Cu4MgNb2Te8 (copper magnesium niobium telluride) (C222, No. 21), temperature: 600, bands: hse06, carriers: holes, doping: 19
functional: phonons at Γ and the response to a field (r2SCAN)
static dielectric constant used in AMSET: 8.2
ħω_po: 21 meV

RbGaSb4 (Pnma), temperature: 300, bands: hse06, carriers: holes, doping: 19
functional: phonons at Γ and the response to a field (r2SCAN+rVV10)
static dielectric constant used in AMSET: 12.6
ħω_po: 13 meV

HgAs2 (mercury arsenide) (P4_32_12, No. 96), temperature: 600, bands: hse06, carriers: electrons, doping: 19
functional: phonons at Γ and the response to a field (r2SCAN)
static dielectric constant used in AMSET: 17.5
ħω_po: 9 meV

LuSc5Au6Sb8 (lutetium scandium gold antimonide) (I-4, No. 82), temperature: 600, bands: hse06, carriers: holes, doping: 19
functional: phonons at Γ and the response to a field (r2SCAN+rVV10)
static dielectric constant used in AMSET: 37.8
ħω_po: 17 meV

TaCu3Po4 (P-43m, No. 215), temperature: 900, bands: hse06, carriers: electrons, doping: 19
functional: phonons at Γ and the response to a field (r2SCAN)
static dielectric constant used in AMSET: 10.5
ħω_po: 9 meV

Li2BaGeSe4 (I-42m, No. 121), temperature: 300, bands: hse06, carriers: holes, doping: 19
functional: phonons at Γ and the response to a field (r2SCAN+rVV10)
static dielectric constant used in AMSET: 9.1
ħω_po: 27 meV

CuGaSi2As4 (I-42m, No. 121), temperature: 600, bands: hse06, carriers: holes, doping: 19
functional: phonons at Γ and the response to a field (r2SCAN)
static dielectric constant used in AMSET: 15.9
ħω_po: 37 meV

In2AlP3 (indium aluminum phosphide) (I-4m2, No. 119)
functional: phonons at Γ and the response to a field (r2SCAN)
static dielectric constant used in AMSET: 11.4
ħω_po: 45 meV

K2ZnO2 (Ibam)
functional: phonons at Γ and the response to a field (r2SCAN)
static dielectric constant used in AMSET: 11.8
ħω_po: 42 meV

Ge2SiSe6 (C2/c)
functional: phonons at Γ and the response to a field (r2SCAN+rVV10)
static dielectric constant used in AMSET: 9.7
ħω_po: 25 meV

PbLu2Te4 (lead lutetium telluride) (P2/m, No. 10), temperature: 600, carriers: electrons, doping: 19
functional: phonons at Γ and the response to a field (r2SCAN+rVV10)
static dielectric constant used in AMSET: 26.0
ħω_po: 15 meV